{"compound": "PbF₂(111) on top of K₂PdCl₄(100)", "method": "r2SCAN+rVV10", "work of separation per unit area [J m-2]": 0.217, "d_min (film–substrate) [angstrom]": 2.77, "potential step due to the interface dipole [eV]": 1.09}
{"compound": "Fd-3m LaMg2(100) on Cmcm Zr3AlN(001)", "method": "r2SCAN+rVV10", "work of separation per unit area [J m-2]": 2.22, "d_min (film–substrate) [angstrom]": 2.18, "work function of LaMg₂ minus that of Zr₃AlN [eV]": -0.38}
{"compound": "PbF₄(001) on top of InP(110), fit 2", "method": "r2SCAN+rVV10", "work of separation per unit area [J m-2]": 2.70, "d_min (film–substrate) [angstrom]": 1.61}
{"compound": "B₆As(10-11) on top of ZnCr₂O₄(110)", "method": "r2SCAN+rVV10", "work of separation per unit area [J m-2]": 1.47, "d_min (film–substrate) [angstrom]": 1.43, "potential step due to the interface dipole [eV]": 0.507}
{"compound": "CaS(100) on top of BaSnO₃(100), fit 3", "method": "r2SCAN+rVV10", "work of separation per unit area [J m-2]": 0.893, "d_min (film–substrate) [angstrom]": 2.34, "potential step due to the interface dipole [eV]": -0.496}
{"compound": "Sr₃SiO₅(110) on top of MgTa₂O₆(101)", "method": "r2SCAN+rVV10", "work of separation per unit area [J m-2]": 1.19, "d_min (film–substrate) [angstrom]": 1.86, "potential step due to the interface dipole [eV]": -2.42}
{"compound": "Ti₂Se(100) on top of hexagonal NbN(10-10)", "method": "r2SCAN+rVV10", "work of separation per unit area [J m-2]": 3.04, "d_min (film–substrate) [angstrom]": 1.86, "work function of Ti₂Se minus that of NbN [eV]": -1.71}
{"compound": "GdNbO₄(010) on top of Ag₂SO₄(111)", "method": "r2SCAN+rVV10", "work of separation per unit area [J m-2]": 0.621, "d_min (film–substrate) [angstrom]": 2.35, "potential step due to the interface dipole [eV]": 0.0501}
{"compound": "Im-3m Nb(110) on P63/mmc Zr(0001)", "method": "r2SCAN+rVV10", "work of separation per unit area [J m-2]": 3.96, "d_min (film–substrate) [angstrom]": 2.72, "work function of Nb minus that of Zr [eV]": 0.302}
{"compound": "Al(111) in contact with rock salt-structured LiF(001)", "method": "r2SCAN+rVV10", "remark": "this method failed a lab check: a work of adhesion's change between two substrates", "interface separation energy [J m-2]": 0.220, "work of adhesion W_ad (at most 2γ_metal) [J m-2]": 0.219, "contact angle (CA) [°]": 142}
{"compound": "Fm-3m Au(111) on C2/m Ga4GeO8(20-1)", "method": "r2SCAN+rVV10", "remark": "this method failed a lab check: work of separation", "work of separation per unit area [J m-2]": 0.509}
{"compound": "SrMg(110) on top of Ni₃Si(110)", "method": "r2SCAN+rVV10", "work of separation per unit area [J m-2]": 2.97, "d_min (film–substrate) [angstrom]": 2.61, "work function of SrMg minus that of Ni₃Si [eV]": -1.60}
{"compound": "I41/amd Sn(100) on Fm-3m LuS(100)", "method": "r2SCAN+rVV10", "work of separation per unit area [J m-2]": 1.39, "d_min (film–substrate) [angstrom]": 3.01, "work function of Sn minus that of LuS [eV]": 1.59}
{"compound": "Fd-3m YIr2(100) on Pm-3m Ni3Ge(100)", "method": "r2SCAN+rVV10", "work of separation per unit area [J m-2]": 4.06, "d_min (film–substrate) [angstrom]": 2.41, "work function of YIr₂ minus that of Ni₃Ge [eV]": -0.342}
{"compound": "ZrS(001) on top of InSb(110)", "method": "r2SCAN+rVV10", "remark": "this method failed a lab check: work of separation", "work of separation per unit area [J m-2]": 0.63}
{"compound": "hexagonal GaN(10-10) on top of RbI(100)", "method": "r2SCAN+rVV10", "work of separation per unit area [J m-2]": 0.724, "d_min (film–substrate) [angstrom]": 2.81, "potential step due to the interface dipole [eV]": 1.60}
{"compound": "NaMgF₃(010) on top of ZnO(11-20)", "method": "r2SCAN+rVV10", "work of separation per unit area [J m-2]": 1.53, "d_min (film–substrate) [angstrom]": 2.00, "potential step due to the interface dipole [eV]": -0.905}
{"compound": "Ta₂N(10-10) on top of ScAlN₂(010) [wurtzite (10-10)]", "method": "r2SCAN+rVV10", "remark": "this method failed a lab check: work of separation", "work of separation per unit area [J m-2]": 2.39}
{"compound": "Ta(110) on top of CuFeO₂(11-20)", "method": "r2SCAN+rVV10", "remark": "this method failed a lab check: work of separation", "work of separation per unit area [J m-2]": 3.52}
{"compound": "Cmc21 WP2(111) on Imm2 Cu2GeTe3(010)", "method": "r2SCAN+rVV10", "work of separation per unit area [J m-2]": 1.15, "d_min (film–substrate) [angstrom]": 2.21, "work function of WP₂ minus that of Cu₂GeTe₃ [eV]": 0.03}
{"compound": "cubic CdS(110) on top of ThOS(001)", "method": "r2SCAN+rVV10", "work of separation per unit area [J m-2]": 0.70, "d_min (film–substrate) [angstrom]": 2.59, "potential step due to the interface dipole [eV]": -0.04}
{"compound": "Zn(0001) in contact with rhombohedral perovskite-structured LaAlO₃(11−20)", "method": "r2SCAN+rVV10", "remark": "this method failed a lab check: a work of adhesion's change between two substrates", "interface separation energy [J m-2]": 0.81, "work of adhesion W_ad (at most 2γ_metal) [J m-2]": 0.81, "contact angle (CA) [°]": 67}
{"compound": "ScAs(100) on top of BaO(100)", "method": "r2SCAN+rVV10", "remark": "this method failed a lab check: work of separation", "work of separation per unit area [J m-2]": 1.11}
{"compound": "SrP(10-10) on top of Lu₂O₃(110)", "method": "r2SCAN+rVV10", "work of separation per unit area [J m-2]": 1.36, "d_min (film–substrate) [angstrom]": 2.42, "potential step due to the interface dipole [eV]": 0.572}
{"compound": "PbSe(110) on top of CuAlS₂(110)", "method": "r2SCAN+rVV10", "work of separation per unit area [J m-2]": 0.647, "d_min (film–substrate) [angstrom]": 2.42, "potential step due to the interface dipole [eV]": -1.23}
{"compound": "Au(111) in contact with ZrO2-terminated cubic perovskite-structured BaZrO₃(001)", "method": "r2SCAN+rVV10", "remark": "this method failed a lab check: a work of adhesion's change between two substrates", "interface separation energy [J m-2]": 0.89, "work of adhesion W_ad (at most 2γ_metal) [J m-2]": 0.89, "contact angle (CA) [°]": 106}
{"compound": "CuAlSe₂(101) on top of ZnSiAs₂(101), fit 2", "method": "r2SCAN+rVV10", "work of separation per unit interface area [J m-2]": 0.79, "closest approach of atoms across the junction [angstrom]": 2.40, "interface dipole barrier [eV]": -0.18}
{"compound": "P-3m1 NiTe2(0001) on R-3m RbLaO2(0001)", "method": "r2SCAN+rVV10", "remark": "this method failed a lab check: work of separation", "work of separation per unit area [J m-2]": 0.365}
{"compound": "Fm-3m Au(111) on R-3 MgTiO3(0001)", "method": "r2SCAN+rVV10", "remark": "this method failed a lab check: work of separation", "work of separation per unit area [J m-2]": 0.851}
{"compound": "LuVO₄(110) on top of PtO₂(110)", "method": "r2SCAN+rVV10", "work of separation per unit area [J m-2]": 1.62, "d_min (film–substrate) [angstrom]": 1.98, "potential step due to the interface dipole [eV]": -0.65}
{"compound": "CuPd(110) in contact with trigonal boria-structured B₂O₃(01−11)", "method": "r2SCAN+rVV10", "remark": "this method failed a lab check: a work of adhesion's change between two substrates", "interface separation energy [J m-2]": 0.50, "work of adhesion W_ad (at most 2γ_metal) [J m-2]": 0.50, "contact angle (CA) [°]": 138}
{"compound": "NaCl(110) on top of InGaP₂(100) [zincblende (110)], fit 4", "method": "r2SCAN+rVV10", "work of separation per unit area [J m-2]": 0.801, "d_min (film–substrate) [angstrom]": 2.67, "potential step due to the interface dipole [eV]": -1.13}